{"formula": "VBa₂O₄Cl", "sg": "Pbcm", "xc": "r2SCAN", "heat of formation [eV per atom]": -3.12}
{"formula": "Al₂In₃N₄As", "sg": "R3m", "xc": "HSE06", "heat of formation [eV per atom]": -0.25}
{"formula": "Ti6IrSb", "sg": "Pm-3", "xc": "r2SCAN", "heat of formation [eV per atom]": -0.51}
{"formula": "CuN₂F₂", "sg": "C2/m", "xc": "r2SCAN+rVV10", "heat of formation [eV per atom]": -1.06}
{"formula": "Np₅LiS₈", "sg": "P1", "xc": "r2SCAN", "heat of formation [eV per atom]": -2.09}
{"formula": "Zn4SnSiO8", "sg": "P3m1", "xc": "r2SCAN", "heat of formation [eV per atom]": -1.81}
{"formula": "In₃Ni₁₂V", "sg": "P4/mmm", "xc": "r2SCAN", "heat of formation [eV per atom]": -0.10}
{"formula": "C₃H₃BrN₂O₃", "sg": "P2₁/m", "xc": "LDA", "remark": "doubtful: it includes the strain energy of another functional's geometry", "heat of formation [eV per atom]": -0.28}